[HSE06 hybrid DFT] defect chalcopyrite In2HgTe4: least vertical distance from the electrons' band to the next, near its edge, in HSE06, up to 5 eV = 0.94 eV
[HSE06 hybrid DFT] ZnCa4O5 [C2/m, no. 12], carriers: both: least vertical distance from the electrons' band to the next, near its edge, in HSE06, up to 5 eV = 1.71 eV, hole mass in HSE06, in the lightest direction = 1.44 mₑ, hole mass in HSE06, in the heaviest direction = 11.34 mₑ, assured density-of-states mass of the holes in HSE06 = 6.05 mₑ, complexity factor of the holes in HSE06 = 3.1, assured complexity factor of the holes in HSE06 = 3.1
[HSE06 hybrid DFT] calcium orthostannate [Pbam, no. 55]: least vertical distance from the electrons' band to the next, near its edge, in HSE06, up to 5 eV = 1.42 eV